| Crystal | Space group | Case | Method | Theoretical E_gap [eV] | observed |
|---|---|---|---|---|---|
| BeP2 | I41/amd | - | HSE06 | 0.41 | - |
| galena (PbS) | Fm-3m | on the r2SCAN+rVV10 structure | r²SCAN0 | 1.52 | band gap = 0.41 eV (cubic, 298 K) |
| Au2VNb | #123 | -0.75% biaxial strain in the (110) plane | HSE03 | 0.00 | - |
| C6H18FeHgN4S5Sb2 | #2 | - | HSE06 | 2.70 | - |
| NaK2Rb3Br6 | #12 | - | HSE06 | 5.48 | - |
| CoYSrO4 | #107 | - | HSE06 | 3.03 | - |
| ordered Rb0.5Na0.5Br | #166 | - | r²SCAN+rVV10 | 4.75 | - |
| NbTiGe | #129 | - | HSEsol | 0.00 | - |